First-principles data

r2SCAN+rVV10 run on C10H20CaN2O8S2 (space group P-1, no. 2), (1 1 2) face, O-terminated, with H beneath, from the bulk band edges finished: surface ionization potential (IP) = 7.1 eV
DFT (r2SCAN) run on AgPS (space group Pnma, no. 62), (0 1 0) face, AgPS-terminated, with AgPS beneath, from the bulk band edges finished: surface ionization potential (IP) = 5.2 eV
HISS run on sodium yttrium thallium chloride NaYTl2Cl6 (space group R-3, no. 148), (11-20) face, 7.5 Å slab finished: surface ionization potential (IP) = 7.7 eV
r2SCAN+rVV10 run on germanium monotelluride (GeTe) (space group Pnma, no. 62), (0 0 1) face, Ge-terminated, with 2 Te beneath, from the bulk band edges finished: surface ionization potential (IP) = 4.4 eV
DFT (r2SCAN) run on geikielite (MgTiO3) (space group R-3), (10-11) surface, 8.3 Å film finished: surface ionization potential (IP) = 6.4 eV
r2SCAN+U+rVV10 run on K2Pd2V2OS7 (space group P21), (001) surface finished: surface ionization potential (IP) = 4.9 eV
hybrid DFT (HSE06) run on NaAgF4 (space group I4/mcm), (100) surface, ending in 2 F over NaAg, from the bulk band edges finished: surface ionization potential (IP) = 10.3 eV
hybrid DFT (HSE06) run on beta-chromic phosphate (space group Cmcm, no. 63), (0 0 1) face, terminated by half a layer of Cr, with O beneath, from the bulk band edges finished: surface ionization potential (IP) = 6.8 eV
DFT (r2SCAN) run on strontium aluminum oxide Sr3Al4O9 (space group P-1, no. 2), (0 0 1) face, Al-terminated, with 3 O beneath, from the bulk band edges finished: surface ionization potential (IP) = 6.0 eV
hybrid DFT (HSE06) run on lead tin telluride Pb3SnTe4 (space group P4/mmm, no. 123), (1 1 0) face, Pb3SnTe4-terminated, with Pb3SnTe4 beneath, from the bulk band edges finished: surface ionization potential (IP) = 4.3 eV
DFT (r2SCAN) run on barium fluoride phosphate (Ba5(PO4)3F) (space group P6_3/m, no. 176), (0001) face, terminated by half a layer of Ba, with 3 O beneath, from the bulk band edges finished: surface ionization potential (IP) = 5.3 eV
DFT (r2SCAN) run on Ca2P2S6 (space group P2_1/c, no. 14), (0 1 1) face, CaS-terminated, with 4 S beneath, from the bulk band edges finished: surface ionization potential (IP) = 6.1 eV